First-principles data

Calculations on C20H16N2O8 in P-1 with r2SCAN+rVV10 yield a bulk modulus B_0 of 14 GPa.
Calculations on MnPd10 in C2/m with r2SCAN yield a bulk modulus B_0 of 176 GPa.